DFT results

With HSE06+SOC, we obtain for the junction between Zn₀.₃₁₂₅Cd₀.₆₈₇₅S₀.₃₇₅Se₀.₆₂₅ and CdS₀.₈₁₂₅Se₀.₁₈₇₅ on a (001) InP substrate a conduction-band offset (CdS₀.₈₁₂₅Se₀.₁₈₇₅ minus Zn₀.₃₁₂₅Cd₀.₆₈₇₅S₀.₃₇₅Se₀.₆₂₅) of -0.136 eV, a valence-band offset (Zn₀.₃₁₂₅Cd₀.₆₈₇₅S₀.₃₇₅Se₀.₆₂₅ minus CdS₀.₈₁₂₅Se₀.₁₈₇₅) of 0.253 eV, a calculated band gap of Zn₀.₃₁₂₅Cd₀.₆₈₇₅S₀.₃₇₅Se₀.₆₂₅ of 1.787 eV and a calculated band gap of CdS₀.₈₁₂₅Se₀.₁₈₇₅ of 1.905 eV.

With HSE06+SOC, we obtain for the junction between In₀.₆₂₅Al₀.₀₆₂₅Ga₀.₃₁₂₅P and Al₀.₈₁₂₅Ga₀.₁₈₇₅As on a (001) GaAs substrate a conduction-band offset (Al₀.₈₁₂₅Ga₀.₁₈₇₅As minus In₀.₆₂₅Al₀.₀₆₂₅Ga₀.₃₁₂₅P) of 0.140 eV, a valence-band offset (In₀.₆₂₅Al₀.₀₆₂₅Ga₀.₃₁₂₅P minus Al₀.₈₁₂₅Ga₀.₁₈₇₅As) of -0.010 eV, a calculated band gap of In₀.₆₂₅Al₀.₀₆₂₅Ga₀.₃₁₂₅P of 1.837 eV and a calculated band gap of Al₀.₈₁₂₅Ga₀.₁₈₇₅As of 1.967 eV.